orthorhombic BiIn2UO8 (Cmmm, No. 65) by r²SCAN → formation energy relative to the convex hull 63 meV atom⁻¹, crystal binding energy relative to isolated atoms 5.02 eV/atom, Fermi-level density of states 0.10 per eV per atom, unenhanced Sommerfeld coefficient γ 2.8 mJ/(mol K²), density 7.99 g/cc, formation energy with SOC -2.064 eV/atom
tetragonal LaMg2In2 (I4/mmm, No. 139) by r²SCAN → formation energy relative to the convex hull 0.0 meV atom⁻¹, crystal binding energy relative to isolated atoms 2.89 eV/atom, Fermi-level density of states 0.31 per eV per atom, unenhanced Sommerfeld coefficient γ 3.60 mJ/(mol K²), density 5.20 g/cc
rhombohedral PtAgBi6 (R-3, No. 148) by r²SCAN+rVV10 → formation energy relative to the convex hull 122 meV atom⁻¹, crystal binding energy relative to isolated atoms 3.05 eV/atom, Fermi-level density of states 0.43 per eV per atom, unenhanced Sommerfeld coefficient γ 8.16 mJ/(mol K²), density 11.41 g/cc, formation energy with SOC 0.050 eV/atom
orthorhombic Ti12In3Sn (Pmmm, No. 47) by r²SCAN → formation energy relative to the convex hull 14 meV atom⁻¹, crystal binding energy relative to isolated atoms 4.39 eV/atom, Fermi-level density of states 0.92 per eV per atom, unenhanced Sommerfeld coefficient γ 34.7 mJ/(mol K²), density 5.86 g/cc
UReB3 (P63/mmc) by r²SCAN → formation energy relative to the convex hull 0.0 meV atom⁻¹, crystal binding energy relative to isolated atoms 6.89 eV/atom, Fermi-level density of states 0.47 per eV per atom, unenhanced Sommerfeld coefficient γ 5.50 mJ/(mol K²), density 13.37 g/cc, formation energy with SOC -0.618 eV/atom
tetragonal V3MnFe2 (P4/mmm, No. 123) by r²SCAN → formation energy relative to the convex hull 29 meV atom⁻¹, crystal binding energy relative to isolated atoms 4.55 eV/atom, Fermi-level density of states 0.46 per eV per atom, unenhanced Sommerfeld coefficient γ 6.42 mJ/(mol K²), density 6.73 g/cc
Sc6PN2S3 (C2/m) by r²SCAN → formation energy relative to the convex hull 88 meV atom⁻¹, crystal binding energy relative to isolated atoms 5.84 eV/atom, Fermi-level density of states 0.28 per eV per atom, unenhanced Sommerfeld coefficient γ 8.0 mJ/(mol K²), density 3.74 g/cc
orthorhombic La5NiGa2 (Pbam, No. 55) by r²SCAN → formation energy relative to the convex hull 25 meV atom⁻¹, crystal binding energy relative to isolated atoms 4.17 eV/atom, Fermi-level density of states 0.94 per eV per atom, unenhanced Sommerfeld coefficient γ 17.68 mJ/(mol K²), density 6.38 g/cc
tetragonal LaSbTe (P4/nmm, No. 129) by r²SCAN+rVV10 → formation energy relative to the convex hull 0.0 meV atom⁻¹, crystal binding energy relative to isolated atoms 4.67 eV/atom, Fermi-level density of states 0.23 per eV per atom, unenhanced Sommerfeld coefficient γ 1.62 mJ/(mol K²), density 6.92 g/cc, formation energy with SOC -1.493 eV/atom
Co2Ta4Se13 (C2/m) by r²SCAN+rVV10 → formation energy relative to the convex hull 50 meV atom⁻¹, crystal binding energy relative to isolated atoms 4.81 eV/atom, Fermi-level density of states 0.08 per eV per atom, unenhanced Sommerfeld coefficient γ 3.8 mJ/(mol K²), density 7.46 g/cc, formation energy with SOC -0.679 eV/atom
LaCu8Zn4 (I4/mmm) by r²SCAN → formation energy relative to the convex hull 62 meV atom⁻¹, crystal binding energy relative to isolated atoms 3.26 eV/atom, Fermi-level density of states 0.42 per eV per atom, unenhanced Sommerfeld coefficient γ 12.7 mJ/(mol K²), density 8.22 g/cc
cubic HfAgAuZn (F-43m, No. 216) by r²SCAN → formation energy relative to the convex hull 91 meV atom⁻¹, crystal binding energy relative to isolated atoms 3.79 eV/atom, Fermi-level density of states 0.34 per eV per atom, unenhanced Sommerfeld coefficient γ 3.20 mJ/(mol K²), density 13.16 g/cc, formation energy with SOC -0.279 eV/atom
tetragonal Pd2ZnIn (P4/mmm, No. 123) by r²SCAN → formation energy relative to the convex hull 42 meV atom⁻¹, crystal binding energy relative to isolated atoms 3.56 eV/atom, Fermi-level density of states 0.36 per eV per atom, unenhanced Sommerfeld coefficient γ 3.40 mJ/(mol K²), density 10.34 g/cc
tetragonal Pd2AgAl (P4/mmm, No. 123) by r²SCAN → formation energy relative to the convex hull 2 meV atom⁻¹, crystal binding energy relative to isolated atoms 4.29 eV/atom, Fermi-level density of states 0.28 per eV per atom, unenhanced Sommerfeld coefficient γ 2.68 mJ/(mol K²), density 9.59 g/cc
orthorhombic ZrRhIn2 (Cmcm, No. 63) by r²SCAN → formation energy relative to the convex hull 76 meV atom⁻¹, crystal binding energy relative to isolated atoms 4.50 eV/atom, Fermi-level density of states 0.26 per eV per atom, unenhanced Sommerfeld coefficient γ 2.48 mJ/(mol K²), density 8.76 g/cc
tetragonal HfTaSi2As2 (P4mm, No. 99) by r²SCAN → formation energy relative to the convex hull 6 meV atom⁻¹, crystal binding energy relative to isolated atoms 5.55 eV/atom, Fermi-level density of states 0.23 per eV per atom, unenhanced Sommerfeld coefficient γ 3.30 mJ/(mol K²), density 9.30 g/cc, formation energy with SOC -0.650 eV/atom
rhombohedral Ni2CuAl4 (R-3m, No. 166) by r²SCAN → formation energy relative to the convex hull 49 meV atom⁻¹, crystal binding energy relative to isolated atoms 4.43 eV/atom, Fermi-level density of states 0.33 per eV per atom, unenhanced Sommerfeld coefficient γ 5.46 mJ/(mol K²), density 5.15 g/cc
tetragonal Ba5Ag2Bi (I4/mcm, No. 140) by r²SCAN → formation energy relative to the convex hull 24 meV atom⁻¹, crystal binding energy relative to isolated atoms 2.77 eV/atom, Fermi-level density of states 0.54 per eV per atom, unenhanced Sommerfeld coefficient γ 10.24 mJ/(mol K²), density 5.59 g/cc, formation energy with SOC -0.484 eV/atom
orthorhombic SrAu2Zn (Pnma, No. 62) by r²SCAN → formation energy relative to the convex hull 26 meV atom⁻¹, crystal binding energy relative to isolated atoms 3.15 eV/atom, Fermi-level density of states 0.42 per eV per atom, unenhanced Sommerfeld coefficient γ 3.96 mJ/(mol K²), density 10.41 g/cc, formation energy with SOC -0.623 eV/atom
rhombohedral Sc2Ru3Zn (R-3m, No. 166) by r²SCAN → formation energy relative to the convex hull 60 meV atom⁻¹, crystal binding energy relative to isolated atoms 5.12 eV/atom, Fermi-level density of states 0.61 per eV per atom, unenhanced Sommerfeld coefficient γ 8.70 mJ/(mol K²), density 7.82 g/cc
monoclinic ZrVS4 (C2/m, No. 12) by r²SCAN+rVV10 → formation energy relative to the convex hull 114 meV atom⁻¹, crystal binding energy relative to isolated atoms 5.21 eV/atom, Fermi-level density of states 0.29 per eV per atom, unenhanced Sommerfeld coefficient γ 4.08 mJ/(mol K²), density 3.68 g/cc
Hf2MnRh (P4/mmm) by r²SCAN → formation energy relative to the convex hull 4 meV atom⁻¹, crystal binding energy relative to isolated atoms 5.89 eV/atom, Fermi-level density of states 0.21 per eV per atom, unenhanced Sommerfeld coefficient γ 1.92 mJ/(mol K²), density 13.14 g/cc, formation energy with SOC -0.554 eV/atom
tetragonal Nb4NiGa (P4/mcc, No. 124) by r²SCAN → formation energy relative to the convex hull 28 meV atom⁻¹, crystal binding energy relative to isolated atoms 5.78 eV/atom, Fermi-level density of states 0.76 per eV per atom, unenhanced Sommerfeld coefficient γ 10.74 mJ/(mol K²), density 8.46 g/cc
tetragonal LaMg2Ge (P4/mmm, No. 123) by r²SCAN → formation energy relative to the convex hull 184 meV atom⁻¹, crystal binding energy relative to isolated atoms 3.16 eV/atom, Fermi-level density of states 0.41 per eV per atom, unenhanced Sommerfeld coefficient γ 3.84 mJ/(mol K²), density 4.35 g/cc
rhombohedral BaIr2Cu (R3m, No. 160) by r²SCAN → formation energy relative to the convex hull 44 meV atom⁻¹, crystal binding energy relative to isolated atoms 5.27 eV/atom, Fermi-level density of states 0.49 per eV per atom, unenhanced Sommerfeld coefficient γ 4.60 mJ/(mol K²), density 10.6 g/cc, formation energy with SOC -0.231 eV/atom
rhombohedral CaBiFe2O6 (R3, No. 146) by r²SCAN+U → formation energy relative to the convex hull 38 meV atom⁻¹, Fermi-level density of states 0.06 per eV per atom, unenhanced Sommerfeld coefficient γ 1.4 mJ/(mol K²), density 6.34 g/cc, formation energy with SOC -1.819 eV/atom
orthorhombic YMnS3 (Pnma, No. 62) by r²SCAN → formation energy relative to the convex hull 15 meV atom⁻¹, crystal binding energy relative to isolated atoms 4.89 eV/atom, Fermi-level density of states 0.11 per eV per atom, unenhanced Sommerfeld coefficient γ 1.30 mJ/(mol K²), density 4.07 g/cc
hexagonal Y3MnAl3Si2 (P-62m, No. 189) by r²SCAN → formation energy relative to the convex hull 0.0 meV atom⁻¹, crystal binding energy relative to isolated atoms 4.64 eV/atom, Fermi-level density of states 0.39 per eV per atom, unenhanced Sommerfeld coefficient γ 8.28 mJ/(mol K²), density 4.35 g/cc
rhombohedral ThReI (R-3m, No. 166) by r²SCAN+rVV10 → formation energy relative to the convex hull 0.0 meV atom⁻¹, crystal binding energy relative to isolated atoms 6.00 eV/atom, Fermi-level density of states 0.52 per eV per atom, unenhanced Sommerfeld coefficient γ 3.66 mJ/(mol K²), density 9.74 g/cc, formation energy with SOC -0.712 eV/atom
Fr3NaCd2F9 (P-3m1) by r²SCAN → formation energy relative to the convex hull 5 meV atom⁻¹, Fermi-level density of states 0.24 per eV per atom, unenhanced Sommerfeld coefficient γ 8.5 mJ/(mol K²), density 6.56 g/cc, formation energy with SOC -2.579 eV/atom
monoclinic SrMg3Ag9 (C2/m, No. 12) by r²SCAN → formation energy relative to the convex hull 63 meV atom⁻¹, crystal binding energy relative to isolated atoms 2.64 eV/atom, Fermi-level density of states 0.32 per eV per atom, unenhanced Sommerfeld coefficient γ 9.8 mJ/(mol K²), density 7.35 g/cc
hexagonal Fe3InSn5 (P6/mmm, No. 191) by r²SCAN → formation energy relative to the convex hull 128 meV atom⁻¹, crystal binding energy relative to isolated atoms 3.50 eV/atom, Fermi-level density of states 0.36 per eV per atom, unenhanced Sommerfeld coefficient γ 7.65 mJ/(mol K²), density 7.21 g/cc, formation energy with SOC 0.131 eV/atom